## CoAlO3 (R32)
r²SCAN results
crystallographic density D<sub>x</sub>: 5.25 g cm⁻³
formation energy with respect to competing phases: 30 meV/atom
cohesion energy: 5.66 eV atom⁻¹

## Li4WO5 (I4)
r²SCAN results
crystallographic density D<sub>x</sub>: 5.48 g cm⁻³
formation energy with respect to competing phases: 30 meV/atom
cohesion energy: 5.21 eV atom⁻¹

## Rb<sub>2</sub>NbCl<sub>6</sub> (I4/mmm)
r²SCAN results
crystallographic density D<sub>x</sub>: 3.05 g cm⁻³
formation energy with respect to competing phases: -50 meV/atom
cohesion energy: 3.69 eV atom⁻¹

## RbCrCl<sub>3</sub> (P2<sub>1</sub>/c)
r2SCAN+rVV10 results
crystallographic density D<sub>x</sub>: 3.16 g cm⁻³
cohesion energy: 3.54 eV atom⁻¹

## NaCl-type neodymium monosulfide
PBE results
crystallographic density D<sub>x</sub>: 6.14 g cm⁻³
formation energy with respect to competing phases: -144 meV/atom
density of states at the Fermi level: 0.47 per eV per atom
observed: density = 6.36 g/cm³ (cubic, theoretical density)

## RbLu<sub>2</sub>F<sub>7</sub> (Cccm)
r²SCAN results
crystallographic density D<sub>x</sub>: 5.73 g cm⁻³
formation energy with respect to competing phases: 28 meV/atom
cohesion energy: 5.68 eV atom⁻¹

## TiO<sub>2</sub> (titanium(IV) oxide) (Pnma)
r²SCAN results
crystallographic density D<sub>x</sub>: 4.53 g cm⁻³
formation energy with respect to competing phases: 64 meV/atom
cohesion energy: 6.72 eV atom⁻¹
observed: density = 3.87 g/cm³ (TiO2-R (ramsdellite)); TiO2 (phase not stated): cohesive energy = 6.59 eV per atom (atomization enthalpy at 298 K, from measured heats, thermochemical cycle)

## ordered AuIn<sub>0.5</sub>Ga<sub>1.5</sub> (Pn-3m)
r²SCAN results
crystallographic density D<sub>x</sub>: 9.78 g cm⁻³
formation energy with respect to competing phases: 37 meV/atom
cohesion energy: 3.17 eV atom⁻¹
density of states at the Fermi level: 0.32 per eV per atom

## CsLiPt (P4/nmm)
r²SCAN results
crystallographic density D<sub>x</sub>: 6.85 g cm⁻³
cohesion energy: 2.87 eV atom⁻¹

## PuAsSe (P4/nmm)
HSE06 results
crystallographic density D<sub>x</sub>: 9.55 g cm⁻³

## Hf3NiPd2Al3 (P-62m)
r²SCAN results
crystallographic density D<sub>x</sub>: 9.82 g cm⁻³
formation energy with respect to competing phases: 4 meV/atom
cohesion energy: 5.48 eV atom⁻¹
density of states at the Fermi level: 0.25 per eV per atom

## Pb<sub>3</sub>Ta<sub>4</sub>O<sub>13</sub> (R3m)
r2SCAN+rVV10 results
crystallographic density D<sub>x</sub>: 8.80 g cm⁻³
formation energy with respect to competing phases: 13 meV/atom
cohesion energy: 6.65 eV atom⁻¹

## CsAgCdO2 (P2/c)
r2SCAN+rVV10 results
crystallographic density D<sub>x</sub>: 6.17 g cm⁻³
formation energy with respect to competing phases: 66 meV/atom
cohesion energy: 3.19 eV atom⁻¹

## LiBrO<sub>3</sub>·H<sub>2</sub>O (P1)
vdW-DF3-opt2 results
crystallographic density D<sub>x</sub>: 2.76 g cm⁻³

## Ca<sub>2</sub>RhH<sub>7</sub> (Fm-3m)
r²SCAN results
crystallographic density D<sub>x</sub>: 3.32 g cm⁻³
formation energy with respect to competing phases: 116 meV/atom
cohesion energy: 3.08 eV atom⁻¹

## Li<sub>2</sub>PdAg<sub>3</sub> (P-3m1)
r²SCAN results
crystallographic density D<sub>x</sub>: 7.81 g cm⁻³
formation energy with respect to competing phases: 38 meV/atom
cohesion energy: 2.82 eV atom⁻¹
density of states at the Fermi level: 0.26 per eV per atom